Calculated properties

formula	symmetry	system	experiment	theory	result
IrSF	R3m	at 600 K	-	r²SCAN+rVV10	lattice thermal conductivity 14 W/(m K); isotopically pure lattice thermal conductivity 14 W/(m K); lattice thermal conductivity in 100 nm grains 8.5 W/(m K); lattice thermal diffusivity 5.4 mm²/s; isochoric heat capacity 2.53 MJ/(m³ K); heat capacity weighted anharmonic linewidth percent of frequency 3.4
InSbSe	Cm	absolute temperature 600 K	-	r²SCAN+rVV10	lattice thermal conductivity 1.4 W/(m K); isotopically pure lattice thermal conductivity 1.4 W/(m K); lattice thermal conductivity in 100 nm grains 1.0 W/(m K); lattice thermal diffusivity 0.97 mm²/s; isochoric heat capacity 1.39 MJ/(m³ K); heat capacity weighted anharmonic linewidth percent of frequency 3.1
magnesia	R-3m	absolute temperature 300 K	MgO (cubic, Fm-3m): thermal conductivity 37.7 W/(m K) (311 K)	r²SCAN	lattice thermal conductivity 21 W/(m K); isotopically pure lattice thermal conductivity 22 W/(m K); lattice thermal conductivity in 100 nm grains 16 W/(m K); lattice thermal diffusivity 6.3 mm²/s; isochoric heat capacity 3.28 MJ/(m³ K); heat capacity weighted anharmonic linewidth percent of frequency 1.1
SrGeTeO6	P312	at 300 K	-	r²SCAN	lattice thermal conductivity (a) 12 W/(m K); lattice thermal conductivity (b) 12 W/(m K); lattice thermal conductivity (c) 5.7 W/(m K)
PdGdKO3	C2/m	absolute temperature 300 K	-	r²SCAN	lattice thermal conductivity (a) 4.8 W/(m K); lattice thermal conductivity (b) 4.5 W/(m K); lattice thermal conductivity (c) 1.5 W/(m K)
CaFeF4	C2/c	at 300 K	-	r²SCAN+U	lattice thermal conductivity 2.9 W/(m K); isotopically pure lattice thermal conductivity 2.9 W/(m K); lattice thermal conductivity in 100 nm grains 2.5 W/(m K); lattice thermal diffusivity 1.0 mm²/s; isochoric heat capacity 2.81 MJ/(m³ K); heat capacity weighted anharmonic linewidth percent of frequency 4.6
CuY2P2O	C2/m	absolute temperature 600 K	-	r²SCAN	lattice thermal conductivity (a) 1.6 W/(m K); lattice thermal conductivity (b) 2.1 W/(m K); lattice thermal conductivity (c) 1.5 W/(m K)
RbInSe2O6	Pnma	absolute temperature 300 K	-	r²SCAN	lattice thermal conductivity (a) 0.80 W/(m K); lattice thermal conductivity (b) 1.6 W/(m K); lattice thermal conductivity (c) 0.61 W/(m K)